Al2SrSiO3N2 (P2_12_12_1, orthorhombic) by strained cells' levels (r2SCAN, without spin-orbit coupling) => electrons' deformation potential 4.3 eV
GaZnTi2 (P4/mmm, tetragonal) by DFT-r2SCAN => resistivity times mean free path, ρλ (in the basal plane) 8.615 10⁻¹⁶ Ω m², resistivity times mean free path, ρλ (along c) 17.31 10⁻¹⁶ Ω m²
monoclinic copper(II) fluoride by DFT-HSE06 => computed band gap 4.70 eV
yttrium oxyselenide (I4/mmm, tetragonal) by DFT-r2SCAN => volume 17.6 Å³ per atom
La20Al20O60 glass (at.%), Co_Al defect, mean across sites by DFT-HSE06 (remark: this method failed its lab check; a learned potential made the glass) => effective correlation energy U (charge 0) 1.40 eV, effective correlation energy U (charge -1) 2.45 eV
lithium hexatitanate (C2/m, monoclinic), Cl_O defect, Wyckoff 4i, at 0.16 0 0.9 in direct coordinates by DFT-HSE06 (remark: further charges may be stable) => transition level above valence band (+1/0) 3.88 eV, transition level below conduction band (+1/0) 0.75 eV
Rb3Ag2HAs4O14 (P-1) by DFT-HSE06 => computed least direct gap 2.35 eV
SnAg6Ca12 (Im-3, cubic) by DFT-r2SCAN => colour CIELAB (L*) 82, colour CIELAB (a*) -2, colour CIELAB (b*) 1, colour CIELAB (C*) 3
Au3PdH (P3m1, trigonal) by G₀W₀@r2SCAN => lifetime of electrons at 2 eV by G0W0 13.5 fs, inelastic mean free path of electrons at 2 eV by G0W0 16.1 nm, inelastic mean free path of electrons at 5 eV by G0W0 3.2 nm, lifetime of holes at 2 eV by G0W0 12.6 fs, inelastic mean free path of holes at 2 eV by G0W0 3.3 nm
Sc2MgZn3 (P4/mmm) by DFT-r2SCAN => density 4.75 g/cm³, energy above competing phases 50 meV/atom, cohesive energy 2.67 eV/atom, states at Fermi level 0.53 per eV per atom
AlRh3Zr2 (P6_3/mmc, hexagonal) by DFT-r2SCAN => permittivity at 633 nm (ε1) -7.2, permittivity at 633 nm (ε2) 32
CuBe2AlS4 (Pmn21), P on S's site by the study of a defect (r2SCAN, along one configuration coordinate) => room-temperature width of the acceptor's emission band 0.30 eV, defect's Huang-Rhys factor 4.1
olivine-type Ca2SiSe4, Co_Ca defect, 4a site at x = 0, y = 0, z = 0, growth conditions giving the lowest defect formation energy by r2SCAN+rVV10 with HSE06 band edges => formation energy with Fermi level in mid gap 0.61 eV
CaTlGeCl5 (C2/c, monoclinic) by r2SCAN+rVV10 => field gradient Vzz (Tl) 7.34 ×10²¹ V/m², field gradient's asymmetry (Tl) 0.08, field gradient Vzz (Ca) 2.09 ×10²¹ V/m², field gradient's asymmetry (Ca) 0.49, quadrupole coupling size (Ca) 2.07 MHz, highest NQR line (Ca) 0.432 MHz
Ba6Au3Bi (P21/m) by DFT-r2SCAN => energy of formation -0.76 eV per atom
YPd4CuZn2 (R-3m) by DFT-r2SCAN => width of hyperbolic range 0.00 eV, mean interband ε2 from 800 to 2500 nm 33
Ir2Rh3La8 (C2/m, monoclinic) by DFT-r2SCAN => energy of formation -0.69 eV per atom
Ga2ZnPtLa (Imm2, orthorhombic) by DFT-r2SCAN => quadrupole coupling size (Zn) 9.95 MHz, highest NQR line (Zn) 2.95 MHz
In3Au2CuLa3 (P-62m, hexagonal) by DFT-r2SCAN => shear modulus 28.9 GPa, Young's modulus 76.7 GPa, Poisson ratio 0.33, density 9.04 g/cm³, hydrostatic bulk modulus 72.3 GPa, universal anisotropy index 1.5
VNi3Ir (Cm) by DFT-r2SCAN => mean Bader charge (V) 1.23 e, mean Bader charge (Ni) -0.11 e, mean Bader charge (Ir) -0.91 e
Fe8TaZrHf2 (P3m1, trigonal) by DFT-r2SCAN => largest atomic moment 2.60 μB, magnetisation 1.03 T, size of the spin polarisation at Fermi level 16 %, lead of parallel spins over the best other order 43 meV per magnetic atom
β-silicon nitride, V_Si defect by DFT-HSE06 (remark: v_Si can rearrange into a lower defect; shallow levels aren't counted) => highest stable charge 0 e
RuSbAs(011) surface (Pmn2_1, orthorhombic), Sb-terminated, with Sb and Ru beneath, from the bulk band edges by DFT-r2SCAN => surface ionization energy 4.56 eV
C9H14ClNO4 (P-1, triclinic) by r2SCAN+rVV10 => shear modulus 6.4 GPa, Young's modulus 16.3 GPa, Poisson ratio 0.28, density 1.54 g/cm³, hydrostatic bulk modulus 11.7 GPa, universal anisotropy index 1.5
In5Pd11 (P2/m, monoclinic) by DFT-r2SCAN => energy of formation -0.54 eV per atom
BaSrMgAs2 (Cmc21) by r2SCAN+rVV10 => vibrational free energy (50 K) 25 meV/atom, vibrational free energy (100 K) 19 meV/atom, vibrational free energy (200 K) -4 meV/atom, vibrational free energy (298 K) -39 meV/atom, vibrational free energy (600 K) -190 meV/atom, vibrational free energy (1000 K) -449 meV/atom
(C10H6)(C8H4N2) (P-1, triclinic) by r2SCAN+rVV10 => bulk modulus 13 GPa
trititanium pentoxide (P2/c, monoclinic) by r2SCAN+U shifted to the HSE06 gap => refractive index at 589 nm (along b) 2.79, refractive index at 589 nm (at 48° from c) 2.84, refractive index at 589 nm (at 29° from a) 3.05 [measured: Ti3O5 (C2/m): refractive index 2.32 (at 589 nm, greatest principal value)]
Sn4SeS3 (Pm) by r2SCAN+rVV10 and r2SCAN => electron Frohlich coupling 0.492, electron polaron binding 14 meV, electron polaron mass 0.31 m_e, hole Frohlich coupling 0.778, hole polaron binding 23 meV, hole polaron mass 0.65 m_e
hexagonal zinc metatitanate(0001) surface by band alignment (HSE06, as a correction to r2SCAN) => barrier for electrons from GaAs by HSE06 1.38 eV, barrier for holes from GaAs by HSE06 2.04 eV, limiting barrier from GaAs by HSE06 at the most stable face 1.38 eV
Hg3Bi2I2 (P-1) by vdW-DF3-opt2 => energy of formation -0.23 eV per atom
CrNiIr2 (P4/mmm) by r2SCAN + spin-orbit coupling => spin magnetisation 0.31 T